* ScAg3GeO5 (space group Cm): r²SCAN net magnetic moment 0.00 μB per atom
* Ag2Ni2O5 (space group Fmmm): r2SCAN+U net magnetic moment 0.00 μB per atom
* GaMnIr2 (space group P4/mmm), at the lattice parameters of Ir2ZnGa: r²SCAN net magnetic moment 1.09 μB per atom
* Cr2ThGeC (space group Cmcm): GGA-PBEsol net magnetic moment 0.00 μB per atom
* TaTi5C4 (space group C2/m): r²SCAN net magnetic moment 0.00 μB per atom
* Y2CoSi (space group P21/m): r²SCAN net magnetic moment 0.00 μB per atom
* TiRe2Al (space group Fm-3m): r²SCAN net magnetic moment 0.00 μB per atom
* In2HgSe3 (space group C2/m): r2SCAN+rVV10 net magnetic moment 0.00 μB per atom
* Sn15VTe16 (space group Im-3m): r2SCAN+rVV10 (remark: the magnetic order is undecided) net magnetic moment 0.09 μB per atom
* NbTi3B3O13 (space group R3): r²SCAN net magnetic moment 0.00 μB per atom
* Cs3Te2Se2 (space group P-1): r2SCAN+rVV10 net magnetic moment 0.00 μB per atom
* PdSiSe (space group P213): r²SCAN net magnetic moment 0.00 μB per atom